Simulation summary

Ga2Te2S [Cc] by DFT (r2SCAN) → conventional cell volume (20 atoms) 606.9 Å³
SnSiS2Se2 [C2] by DFT (LDA) → volume of the conventional unit cell (12 atoms) 297.0 Å³
NiInSb [F-43m] by DFT (r2SCAN) → cell volume (12 atoms) 240.7 Å³, volume per atom 20.06 Å³
Al₂Sn₃N₄ [P3m1, #156] by r²SCAN+rVV10 → volume of the unit cell (72 atoms) 1221 Å³